Simulation summary

1. Te2O5 in P21, no. 4: r2SCAN magnetic moment 0.00 μB per atom
2. YRh2Ge2 (yttrium rhodium germanide) in I4/mmm, no. 139: PBE magnetic moment 0.00 μB per atom
3. Hf5CoSi4 (hafnium cobalt silicide) in P4/mnc, no. 128: r2SCAN magnetic moment 0.21 μB per atom
4. Lu3O4Cl in Cm, no. 8: r2SCAN magnetic moment 0.00 μB per atom
5. Ti-Co-Be compound TiCo2Be in Fm-3m, no. 225: PBEsol magnetic moment 0.00 μB per atom
6. NbO2(ClO2) in Pnc2, no. 30: r2SCAN+rVV10 magnetic moment 0.00 μB per atom
7. Sr2CaPbO4 (strontium calcium lead oxide) in Fmm2, no. 42: r2SCAN magnetic moment 0.00 μB per atom
8. GaOCl in Pca21: r2SCAN+D4 magnetic moment 0.00 μB per atom
9. NaCaPd2H4 in P4/mmm: r2SCAN magnetic moment 0.00 μB per atom
10. Ca12Pt7 in Im-3: r2SCAN magnetic moment 0.08 μB per atom
11. Sr(OH)2 in Pnma, no. 62: r2SCAN+rVV10 magnetic moment 0.00 μB per atom
12. ThMn2C2 (thorium manganese carbide) in P-3m1, no. 164: r2SCAN magnetic moment 0.00 μB per atom
13. Cs6AgSbTe in P-6, no. 174: r2SCAN+rVV10 magnetic moment 0.00 μB per atom
14. V-Zn compound VZn2 in Fd-3m, no. 227: PBE magnetic moment 0.00 μB per atom
15. Ba2VN3 (barium vanadium nitride) in Cmce, no. 64: r2SCAN+rVV10 magnetic moment 0.00 μB per atom
16. KLiF2 (potassium lithium fluoride) in P4/nmm, no. 129: r2SCAN magnetic moment 0.00 μB per atom